Calculated properties

Gd<sub>2</sub>Ni<sub>2</sub>Pb (No. 65) by r2SCAN, with independent particles => k<sub>film</sub>(248 nm) 2.35, 248 nm refractive index (RI) of the film 1.51